zinc-blende indium phosphide (No. 216), complex of an O substitutional on P and a Si substitutional on In (O_P–Si_In) by r2SCAN meta-GGA => (+2/0) transition level above the valence band 0.46 eV
glassy Ni63Ti21P16 by r2SCAN meta-GGA (remark: a learned potential made the glass) => mass density ρm 7.275 g/cm³, energy of formation ΔEf -0.471 eV per atom